Computed values

(114) AgIn$_{3}$As$_{2}$S$_{2}$ surface (P$\bar{4}$m2, no. 115) by the study of adsorption in HSE06+D4 (starting from r2SCAN+rVV10's structures) -> adsorption energy of CO by HSE06+D4 -0.37 eV
Rb3SnBiSb2 (Cm) by r2SCAN+rVV10 -> electrons per atom (filled shells, Sb 5p) 3.6, band centre from the Fermi level (filled shells, Sb 5p) -2.73 eV
HgZnTe$_{2}$ (P$\bar{4}$m2, no. 115), at T = 300 K by r2SCAN+rVV10 -> cubic forces at classical thermal displacements percent of harmonic 23, four phonon percent of heat carrying phonons scattering 32, tunnelling percent of conductivity 5
Li$_{3}$V$_{5}$O$_{10}$ (P$\bar{1}$, no. 2) by derived from Berry phases for the Born charges (r2SCAN+U) -> largest principal Born charge of V 5.72 e
luzonite-type InGa3P4 (P-43m), (110) surface, ending in P over 2 Ga, from the bulk band edges by HSE06 -> surface electron affinity 3.7 eV
silver(I) metaphosphate (AgPO$_{3}$) (R$\bar{3}$, no. 148) by LDA -> shear modulus (Hill average) 61.12 GPa, Young's modulus (Hill average) 164.1 GPa, elastic constant C11 369.2 GPa, elastic constant C12 141.1 GPa, elastic constant C13 83.43 GPa
SrAg$_{2}$BSe$_{4}$ (I222, no. 23) by r2SCAN -> absorption of a small sphere in water (400 to 700 nm) 4.9 μm²/μm³, absorption of a small sphere in water (700 to 1350 nm) 13 μm²/μm³
Li$_{2}$CePrO$_{2}$Se$_{2}$ (P4mm, no. 99) by r2SCAN -> nearest neighbours (Ce–O) 2.35 Å, nearest neighbours (Pr–O) 2.37 Å, nearest neighbours (Li–Se) 2.54 Å
Am$_{4}$Pd$_{3}$Au (Pmm2, no. 25) by r2SCAN -> mean Bader charge (Am) 1.11 e, mean Bader charge (Pd) -1.09 e, mean Bader charge (Au) -1.17 e
C$_{14}$H$_{8}$N$_{6}$S$_{2}$ (P$\bar{1}$, no. 2) by HSE06 -> theoretical least direct gap 3.54 eV, theoretical band gap with spin-orbit coupling 3.48 eV
LiCePo$_{2}$ (R$\bar{3}$m, no. 166) by HSE06 -> theoretical least direct gap 1.37 eV
Mn(NH3)2Br2 (C2/m) by r2SCAN+U+rVV10 -> energy above hull 0.0 meV/atom, density 2.96 g/cm³